Crystal & Symmetry & Case & Method & Remark & Result & experiment \\
\hline
orthorhombic YScO₃ (yttrium scandate) & Ibca & - & DFT-r2SCAN & - & volume 13 Å³/atom & - \\
orthorhombic As1 La2 Pd8 & Amm2 & - & DFT-r2SCAN & - & volume 19 Å³/atom & - \\
cubic GaP(110)/cubic AlAs(110) interface & - & - & r2SCAN+rVV10 & - & work of separation 2.00 J/m²; shortest distance across 2.37 Å; interface dipole 0.148 eV & - \\
monoclinic GeP & C2/m & at 300 K & r2SCAN+rVV10 & - & median free path (heat carriers) 110 nm; median speed (heat carriers) 2.5 km/s; median lifetime (heat carriers) 37 ps & - \\
tetragonal Al1 Ir2 Mo1 & P4/mmm & - & DFT-r2SCAN & - & energy of formation -0.7 eV/atom & - \\
ZnTi(BO3)2 & P21/c & F on O's site, site 4e at 0.06 0.67 0.9 & r2SCAN with HSE06 band edges & further charges may be stable & emission width at 300 K (hole capture at charge 0) 0.69 eV & - \\
monoclinic Bi1 Se5 Y6 & C2/m & - & r2SCAN+rVV10 & - & resistivity times mean free path along worst axis 25.6 ×10⁻¹⁶ Ω m² & - \\
SnGeSe2 & Pmc21 & (110) surface, ending in Se over Se and SnGe, from the bulk band edges & r2SCAN+rVV10 & - & surface electron affinity 4.3 eV & - \\
monoclinic As2 In5 P2 Sb1 & Cm & neutral interstitial H atom (Hᵢ), 30-atom cell, μi = μi(pure element) & r2SCAN+SOC & doubtful: it includes the strain energy of another functional's geometry & defect formation energy 1.6 eV & - \\
BaB2SiO6 & R-3 & - & DFT-r2SCAN & - & volume 11 Å³/atom & - \\
cubic perovskite strontium metasilicate & - & - & AM05 & - & lowest optical phonon at the zone centre (negative if imaginary) 242.8 cm⁻¹; mean electronic relative permittivity 3.962; long-wavelength refractive index (mean over directions) 1.990; birefringence (extraordinary less ordinary index) 0.000 & SrSiO3 (monoclinic): refractive index 1.637 (at 589 nm, larger of two listed indices) \\
monoclinic Cu1 Se2 Y1 & C2/m & Ni-for-Cu substitution (Ni_Cu), in the growth limit that most favours this defect & r2SCAN with HSE06 band edges & - & formation energy with Fermi level in mid gap 0.72 eV & - \\
HfNbN & P4/nmm & - & DFT-r2SCAN & - & quadrupole coupling size (Nb) 4.20 MHz; highest NQR line (Nb) 0.701 MHz; field gradient Vzz (N) -1.43 ×10²¹ V/m²; field gradient's asymmetry (N) 0.00; quadrupole coupling size (N) 0.708 MHz; highest NQR line (N) 0.531 MHz & - \\
tetragonal Br6 S1 Sr4 & P4₂/nmc & - & r2SCAN+rVV10 & - & distance to the next valence band 0.00 eV & - \\
cubic PdAs₂ (palladium diarsenide) & Pa-3 & - & DFT-r2SCAN & - & interband ε2 (0.5 eV) 8.7; interband ε2 (0.75 eV) 33; interband ε2 (1 eV) 27; interband ε2 (1.25 eV) 37; interband ε2 (1.5 eV) 30; interband ε2 (2 eV) 33 & - \\
triclinic Ba₃WO₆ (tribarium tungstate) & P-1 & - & DFT-r2SCAN & - & static permittivity 23 & - \\
BaSr3Zn3 & R-3m & - & DFT-r2SCAN & - & states at the Fermi level 0.86 per eV per atom & - \\
SrBi2O4 & C2/m & Y on Sr's site & a hydrogen-like model (on r2SCAN+rVV10's band mass) & a hydrogen-like estimate & defect's donor level by HSE06, below the conduction-band bottom 0.03 eV; defect's deepest level by HSE06, from the nearer band edge 0.03 eV & - \\
HfTiZn2 & P4/mmm & - & DFT-r2SCAN & - & elastic constant (C11) 158 GPa; elastic constant (C12) 109 GPa; elastic constant (C13) 106 GPa; elastic constant (C33) 166 GPa; elastic constant (C44) 97.0 GPa; elastic constant (C66) 97.3 GPa & - \\
orthorhombic Al3 Cu2 Ni1 Sc2 Y1 & Amm2 & - & DFT-r2SCAN & - & quadrupole coupling size (Cu) 12.3 MHz; highest NQR line (Cu) 6.15 MHz & - \\
WIrNi2 & I4/mmm & - & PET-OMat-S (machine-learned potential) & - & lowest optical phonon at the zone centre (negative if imaginary) 123.2 cm⁻¹ & - \\
anatase titania & I4₁/amd & N–Y defect pair (N_O–Y_Ti) & DFT-HSE06 & shallow levels aren't counted & lowest stable charge -2 e & - \\
Rb3BAs2 & C2/c & - & r2SCAN+rVV10 & - & mean electron mass 0.53 m_e & - \\
orthorhombic Mn1 Na1 Sc1 Te3 & Cmcm & - & r2SCAN+rVV10 & - & volume 28 Å³/atom & - \\